DFT results

We ran r2SCAN+rVV10 on a PbNaP(0001) slab [P6$_{3}$mc] (remark: may be polar) and found that its surface energy is 0.44 J/m2.